Compound & Symmetry & System & Method & Remark & Result \\
\hline
Ti2AuAl & P4/mmm & - & DFT-r2SCAN & - & mean atomic volume 17 A^3/atom \\
(001) AgMg2GaSe4 surface & I-42m & terminated by half a plane of Mg, with 2 Se beneath & r2SCAN+rVV10 & - & γ_surf 0.7 J/m2 \\
Ni5Ga3 on diamond(001) & - & - & r2SCAN with HSE06 band edges & this method failed its lab check & electron injection barrier 4.41 eV; hole injection barrier 0.89 eV \\
SrYAgTe3 & P21/m & - & DFT-HSE06 & - & calculated minimum direct band gap 1.29 eV; bandgap calculated with spin–orbit coupling (SOC) 1.04 eV; calculated E_g^dir (with SOC) 1.11 eV \\